Computed values

formula & space group & system & theory & remark & result \\
\hline
BiRhGeO6 & P-31c & (10-10) surface, ending in Ge (out of RhGe) over half a plane of O, half a plane of O, Rh (out of RhGe) and Bi2O4 & r2SCAN meta-GGA & - & surface energy σ 0.96 J m-2 \\
Ca3GeSe4 & Pmm2 & - & r²SCAN and r²SCAN+rVV10 & signs depend on the cell's orientation & electro-optic coefficient r51 105 pm/V; electro-optic coefficient r33 12.3 pm/V; electro-optic coefficient r13 11.2 pm/V; electro-optic coefficient r42 3.51 pm/V; electro-optic coefficient r23 0.87 pm/V \\